Calculated properties

1. Si2SeS3 (Cm): r2SCAN+rVV10 S<sub>vib</sub>(50 K) 25.2 J/(mol K), S<sub>vib</sub>(100 K) 60.6 J/(mol K), S<sub>vib</sub>(200 K) 119.4 J/(mol K), S<sub>vib</sub>(298 K) 165.6 J/(mol K), S<sub>vib</sub>(600 K) 259.2 J/(mol K), S<sub>vib</sub>(1000 K) 333.0 J/(mol K)
2. orthorhombic AuCrSnSe<sub>3</sub> (No. 63): r2SCAN E_above_hull 43 meV/atom, cohesive energy (E<sub>coh</sub>) 3.45 eV/atom, electronic DOS g(E<sub>F</sub>) 0.23 per eV per atom, Sommerfeld constant without mass enhancement 3.24 mJ/(mol K²), mass density 7.21 g/cm3, spin-orbit-corrected formation energy per atom -0.480 eV/atom
3. hexagonal CsC<sub>6</sub> (No. 191): r2SCAN, harmonic upper-to-lower edge frequency ratio of the lowest phonon band gap (r2SCAN, 1 if no gap) 1, vibrational zero-point energy at the r²SCAN level 141.9 meV/atom, r2SCAN vibrational entropy at 298 K 93.1 J/(mol K)
4. amorphous Sb22Te65Se13: r2SCAN+rVV10 (remark: a learned potential made the glass) S<sub>vib</sub> at room temperature 6.06 k_B per atom, E<sub>ZPE</sub> 17.1 meV/atom
5. trigonal BiPtSe (No. 156): r2SCAN E_above_hull 57 meV/atom, cohesive energy (E<sub>coh</sub>) 3.83 eV/atom, electronic DOS g(E<sub>F</sub>) 0.49 per eV per atom, Sommerfeld constant without mass enhancement 3.48 mJ/(mol K²), mass density 11.35 g/cm3, spin-orbit-corrected formation energy per atom -0.289 eV/atom
6. monoclinic SrLaY<sub>2</sub>Se<sub>4</sub> (No. 10): r2SCAN+rVV10 E_above_hull 23 meV/atom, cohesive energy (E<sub>coh</sub>) 5.38 eV/atom, electronic DOS g(E<sub>F</sub>) 0.44 per eV per atom, Sommerfeld constant without mass enhancement 8.40 mJ/(mol K²), mass density 5.74 g/cm3
7. monoclinic CaZn<sub>2</sub>(O<sub>2</sub>)(PO<sub>4</sub>)<sub>2</sub> (No. 15): r2SCAN heat capacity at constant volume (50 K) 69 J/(mol K), heat capacity at constant volume (100 K) 138 J/(mol K), heat capacity at constant volume (200 K) 216 J/(mol K), heat capacity at constant volume (298 K) 261 J/(mol K), heat capacity at constant volume (600 K) 328 J/(mol K), heat capacity at constant volume (1000 K) 354 J/(mol K)
8. orthorhombic YCo<sub>2</sub>GeC (No. 63): r2SCAN E_above_hull 0.0 meV/atom, cohesive energy (E<sub>coh</sub>) 5.46 eV/atom, electronic DOS g(E<sub>F</sub>) 0.32 per eV per atom, Sommerfeld constant without mass enhancement 3.75 mJ/(mol K²), mass density 7.17 g/cm3
9. Ba2Bi2O7 (Imma): r2SCAN heat capacity at constant volume (50 K) 57 J/(mol K), heat capacity at constant volume (100 K) 120 J/(mol K), heat capacity at constant volume (200 K) 196 J/(mol K), heat capacity at constant volume (298 K) 230 J/(mol K), heat capacity at constant volume (600 K) 262 J/(mol K), heat capacity at constant volume (1000 K) 270 J/(mol K)
10. alpha-Zn<sub>3</sub>V<sub>2</sub>O<sub>8</sub>: r2SCAN heat capacity at constant volume (50 K) 36 J/(mol K), heat capacity at constant volume (100 K) 107 J/(mol K), heat capacity at constant volume (200 K) 198 J/(mol K), heat capacity at constant volume (298 K) 244 J/(mol K), heat capacity at constant volume (600 K) 298 J/(mol K), heat capacity at constant volume (1000 K) 313 J/(mol K)
11. TaNbB3 (Cmcm): r2SCAN E_above_hull 0.0 meV/atom, cohesive energy (E<sub>coh</sub>) 7.41 eV/atom, electronic DOS g(E<sub>F</sub>) 0.26 per eV per atom, Sommerfeld constant without mass enhancement 3.10 mJ/(mol K²), mass density 10.16 g/cm3, spin-orbit-corrected formation energy per atom -0.821 eV/atom
12. L12 HfPt<sub>3</sub>: r2SCAN E_above_hull 0.0 meV/atom, cohesive energy (E<sub>coh</sub>) 7.00 eV/atom, electronic DOS g(E<sub>F</sub>) 0.05 per eV per atom, Sommerfeld constant without mass enhancement 0.44 mJ/(mol K²), mass density 19.72 g/cm3, spin-orbit-corrected formation energy per atom -1.120 eV/atom; vs experiment: HfPt3 (P63/mmc): formation enthalpy -513 kJ/mol (298 K)
13. tetragonal Mn<sub>6</sub>Ge<sub>2</sub>CN (No. 115): r2SCAN E_above_hull 11 meV/atom, cohesive energy (E<sub>coh</sub>) 4.21 eV/atom, electronic DOS g(E<sub>F</sub>) 0.35 per eV per atom, Sommerfeld constant without mass enhancement 8.3 mJ/(mol K²), mass density 6.47 g/cm3
14. tetragonal Pd<sub>7</sub>AgTe<sub>2</sub> (No. 139): r2SCAN E_above_hull 43 meV/atom, cohesive energy (E<sub>coh</sub>) 3.80 eV/atom, electronic DOS g(E<sub>F</sub>) 0.53 per eV per atom, Sommerfeld constant without mass enhancement 12.6 mJ/(mol K²), mass density 10.22 g/cm3, spin-orbit-corrected formation energy per atom -0.184 eV/atom
15. cubic ordered Mg<sub>0.25</sub>Hg<sub>0.75</sub>S (No. 215): PET-OMAD-S (machine-learned potential) lowest optical-branch frequency at the BZ center (negative for an imaginary mode) 20.01 cm⁻¹, orientation-averaged linear thermal expansion coefficient α<sub>L</sub>(300 K) 2.295 10⁻⁶/K, Grüneisen constant γ at room temperature 0.255, heat capacity at room temperature under constant pressure 46.28 J/(mol K), entropy at 298.15 K 79.64 J/(mol K)
16. monoclinic Ag<sub>2</sub>In<sub>4</sub>Ni<sub>2</sub>Bi<sub>3</sub>Sb (No. 5): PBEsol+DMFT Sommerfeld coefficient γ 14.17 mJ/(mol K²)
17. orthorhombic Ni<sub>5</sub>Sn (No. 65): PBEsol+DMFT Sommerfeld coefficient γ 30.726 mJ/(mol K²)
18. AgCu2O2(SO4)2 (C2/m): r2SCAN E_above_hull 147 meV/atom, cohesive energy (E<sub>coh</sub>) 3.87 eV/atom, electronic DOS g(E<sub>F</sub>) 0.06 per eV per atom, Sommerfeld constant without mass enhancement 2.2 mJ/(mol K²), mass density 4.29 g/cm3
19. tetragonal MgRu<sub>2</sub>Si<sub>2</sub> (No. 139): r2SCAN E_above_hull 33 meV/atom, cohesive energy (E<sub>coh</sub>) 5.27 eV/atom, electronic DOS g(E<sub>F</sub>) 0.19 per eV per atom, Sommerfeld constant without mass enhancement 2.30 mJ/(mol K²), mass density 5.99 g/cm3
20. rhombohedral Fe<sub>2</sub>Co<sub>5</sub> (No. 166): r2SCAN E_above_hull 37 meV/atom, cohesive energy (E<sub>coh</sub>) 4.80 eV/atom, electronic DOS g(E<sub>F</sub>) 0.79 per eV per atom, Sommerfeld constant without mass enhancement 12.95 mJ/(mol K²), mass density 8.61 g/cm3
21. tetragonal GaHfS (No. 129): r2SCAN E_above_hull 30 meV/atom, cohesive energy (E<sub>coh</sub>) 5.19 eV/atom, electronic DOS g(E<sub>F</sub>) 0.36 per eV per atom, Sommerfeld constant without mass enhancement 2.52 mJ/(mol K²), mass density 8.93 g/cm3, spin-orbit-corrected formation energy per atom -1.130 eV/atom
22. cubic Sr<sub>6</sub>Mg<sub>2</sub>N (No. 225): r2SCAN E_above_hull 7 meV/atom, cohesive energy (E<sub>coh</sub>) 2.37 eV/atom, electronic DOS g(E<sub>F</sub>) 0.79 per eV per atom, Sommerfeld constant without mass enhancement 16.74 mJ/(mol K²), mass density 2.89 g/cm3
23. cubic GaV<sub>4</sub>S<sub>8</sub>: r2SCAN S<sub>vib</sub>(50 K) 17 J/(mol K), S<sub>vib</sub>(100 K) 74 J/(mol K), S<sub>vib</sub>(200 K) 207 J/(mol K), S<sub>vib</sub>(298 K) 312 J/(mol K), S<sub>vib</sub>(600 K) 523 J/(mol K), S<sub>vib</sub>(1000 K) 684 J/(mol K)
24. orthorhombic Y<sub>2</sub>Ni<sub>3</sub>B<sub>6</sub> (No. 65): r2SCAN E_above_hull 8 meV/atom, cohesive energy (E<sub>coh</sub>) 6.00 eV/atom, electronic DOS g(E<sub>F</sub>) 0.32 per eV per atom, Sommerfeld constant without mass enhancement 8.2 mJ/(mol K²), mass density 6.03 g/cm3
25. monoclinic RbBa<sub>2</sub>OsO<sub>6</sub> (No. 14): r2SCAN E_above_hull 37 meV/atom, cohesive energy (E<sub>coh</sub>) 5.08 eV/atom, electronic DOS g(E<sub>F</sub>) 0.22 per eV per atom, Sommerfeld constant without mass enhancement 5.1 mJ/(mol K²), mass density 6.26 g/cm3, spin-orbit-corrected formation energy per atom -2.086 eV/atom
26. NbNiGe (Pnma), (100) surface, 6.2 Å film: PBEsol+DMFT Sommerfeld coefficient γ 14.589 mJ/(mol K²)
27. tetragonal MgPt<sub>2</sub>Cu (No. 139): r2SCAN E_above_hull 22 meV/atom, cohesive energy (E<sub>coh</sub>) 4.80 eV/atom, electronic DOS g(E<sub>F</sub>) 0.34 per eV per atom, Sommerfeld constant without mass enhancement 3.16 mJ/(mol K²), mass density 13.76 g/cm3, spin-orbit-corrected formation energy per atom -0.525 eV/atom
28. tetragonal VWSn (No. 139): r2SCAN E_above_hull 87 meV/atom, cohesive energy (E<sub>coh</sub>) 5.31 eV/atom, electronic DOS g(E<sub>F</sub>) 0.53 per eV per atom, Sommerfeld constant without mass enhancement 3.75 mJ/(mol K²), mass density 10.88 g/cm3, spin-orbit-corrected formation energy per atom -0.001 eV/atom
29. tetragonal TiMoCu(100) slab (No. 129), 4.7-Å-thick slab: PBEsol+DMFT Sommerfeld coefficient γ 9.894 mJ/(mol K²)
30. orthorhombic ordered Ta<sub>3</sub>W<sub>0.5</sub>Mo<sub>0.5</sub> (No. 65): PBEsol+DMFT Sommerfeld coefficient γ 10.324 mJ/(mol K²)
31. hexagonal YPt<sub>2</sub>Al<sub>3</sub> (No. 191): r2SCAN E_above_hull 22 meV/atom, cohesive energy (E<sub>coh</sub>) 5.49 eV/atom, electronic DOS g(E<sub>F</sub>) 0.33 per eV per atom, Sommerfeld constant without mass enhancement 4.68 mJ/(mol K²), mass density 8.81 g/cm3, spin-orbit-corrected formation energy per atom -1.103 eV/atom; vs experiment: YPt2Al3 (YPt2Al3 type, Cmmm): density 8.93 g/cm³ (single crystal, X-ray density, single-crystal XRD)
32. tetragonal Cu<sub>6</sub>SnWS<sub>8</sub> (No. 115): r2SCAN E_above_hull 51 meV/atom, cohesive energy (E<sub>coh</sub>) 4.08 eV/atom, electronic DOS g(E<sub>F</sub>) 0.03 per eV per atom, Sommerfeld constant without mass enhancement 1.1 mJ/(mol K²), mass density 5.21 g/cm3, spin-orbit-corrected formation energy per atom -0.436 eV/atom; vs experiment: Cu6SnWS8 (kiddcreekite, cubic, F-43m): density 4.88 g/cm³ (X-ray density)